Simulation summary

(1 0 0) orthorhombic Zr₅Ge₂Bi₂ surface (Cmce) | the study of a molecule's splitting in DFT (r2SCAN, on a path from the gas that only a learned potential relaxed) (remark: on (100)) | barrier to splitting gaseous H2 in r2SCAN 0 eV